Task: estimate the r2SCAN+D4 result for AlGeSe3 [P-31m, #162].
Answer: net spin moment 0.00 Bohr magnetons per atom